Task: estimate the PET-OMAD-S (machine-learned potential) result for AuLi3 [Pm-3m].
Answer: unit cell volume 61.35 Å³, number of formula units Z 1 and volume per atom 15.34 Å³

Q: What does MACE-MPA-0 (machine-learned potential) give for molybdite (molybdenum trioxide) (remark: doubtful)?
A: The unit cell volume is 228.1 Å³, the number of atoms in the cell is 16 and the volume per atom is 14.26 Å³.

Task: estimate the r²SCAN+U result for Ni4MnO5 [I4/m].
Answer: unit cell volume (Z = 2) 189.8 Å³

Q: What does r²SCAN+rVV10 give for potassium hexachloroplumbate [Fm-3m]?
A: The unit cell volume (Z = 4) is 1005 Å³.

Task: estimate the revTPSS result for PbCdSSe [R3m].
Answer: unit cell volume (hexagonal axes) 293.3 Å³ and number of atoms in the cell 12

Q: What does GGA-PBE give for CoCu2 [I4/mmm]?
A: The unit cell volume is 70.13 Å³ and the number of formula units Z is 2.

Task: estimate the r²SCAN result for WIrSi [Pnma].
Answer: unit cell volume 169.4 Å³, number of atoms in the cell 12 and volume per atom 14.12 Å³

Q: What does LDA give for Ag2GaBSe2S2 [C2]?
A: The unit cell volume is 308.8 Å³ and the number of atoms in the cell is 16.

Task: estimate the r²SCAN+rVV10 result for LaIn3S6 [P2_1/m].
Answer: unit cell volume (20 atoms) 446.2 Å³

Q: What does GGA-PBEsol give for LuScGa2O6 [P-3m1]?
A: The unit cell volume is 113.5 Å³, the number of atoms in the cell is 10 and the volume per atom is 11.35 Å³.

Task: estimate the r²SCAN+rVV10 result for CsLiWO4 [I-4].
Answer: unit cell volume (14 atoms) 280.6 Å³

Task: estimate the r²SCAN result for FeCu3 [I4/mmm].
Answer: unit cell volume 93.84 Å³ and number of atoms in the cell 8

Q: What does HSE give for Li2BeSiS4 [I-42m]?
A: The unit cell volume is 280.3 Å³ and the number of formula units Z is 2.

Task: estimate the GGA-PBEsol result for ScPb2AsO6 [Fm-3m].
Answer: unit cell volume (Z = 4) 482.4 Å³

Q: What does r²SCANh give for MgSb2 [I4_122]?
A: The unit cell volume is 373.8 Å³, the number of atoms in the cell is 12 and the volume per atom is 31.15 Å³.

Q: What does GGA-PBEsol give for ZrSnO4 [C2]?
A: The unit cell volume is 610.7 Å³, the number of atoms in the cell is 24 and the volume per atom is 25.45 Å³.